Computed values

Q: What does vdW-DF3-opt2 give for the (112̄0) surface plane of LiBaP (space group #194) (11.2 Å film) (remark: doubtful: it includes the strain energy of another functional's geometry)?
A: The surface energy is 0.9 J/m².

Q: What does r²SCAN give for the (101̄1) surface plane of MAX-phase Ta₂GaC?
A: The surface energy is 2.3 J/m².

Q: What does r²SCAN+rVV10 give for the (1 0 1) surface plane of Cs₂UO₂(NO₃)₄ (space group #14)?
A: The surface energy is 0.3 J/m².

Q: What does r²SCAN give for the (12-3) surface of MgZn2Be2Te5 (space group C2)?
A: The surface energy is 0.3 J/m².

Task: estimate the r²SCAN+rVV10 result for the (0 0 1) surface plane of monoclinic indium monoselenide (outermost layer Se, subsurface In).
Answer: surface energy 0.2 J/m²

Q: What does r²SCAN give for the (0 0 1) surface plane of CoTi₂S₄ (space group #12) (outermost layer S, subsurface Ti)?
A: The surface energy is 0.4 J/m².

Q: What does PBEsol give for the (112̄0) surface plane of Ti₂CSb (space group #166) (6.4 Å film)?
A: The surface energy is 1.9 J/m².

Task: estimate the r²SCAN result for the (101̄2) surface plane of BiMn₂O₆ (space group #162).
Answer: surface energy 0.7 J/m²

Q: What does r²SCAN give for the (1 0 1) surface plane of LaCo₂B₂ (space group #139) (outermost layer half a plane of La, subsurface Co)?
A: The surface energy is 2.4 J/m².

Q: What does r²SCAN give for the (101̄0) surface plane of MnNiP (space group #189) (outermost layer Mn, subsurface P)?
A: The surface energy is 1.5 J/m².

Task: estimate the r²SCAN result for the (1 0 0) surface plane of Cu₅Al₂Si (space group #139) (5.6 Å film).
Answer: surface energy 1.4 J/m²

Task: estimate the r²SCAN+rVV10 result for the (1 0 0) surface plane of AgCd₂AlO₄ (space group #121) (5.1 Å film).
Answer: surface energy 1.5 J/m²

Task: estimate the r²SCAN result for the (210) surface of La2NbO5 (space group Pnma) (remark: perhaps lowered by a distortion).
Answer: surface energy 0.6 J/m²

Q: What does r²SCAN give for the (101) surface of Ta6Ni16Ge3Si4 (space group I4/mmm) (no spin)?
A: The surface energy is 2.3 J/m².

Task: estimate the r²SCAN result for the (1 1 0) surface plane of Hf₃NbO (space group #221) (outermost layer half a plane of Hf, subsurface HfNbO).
Answer: surface energy 2.1 J/m²

Task: estimate the r²SCAN result for the (1 0 2) surface plane of Ra₄Ta₄O₁₁ (space group #123).
Answer: surface energy 1.2 J/m²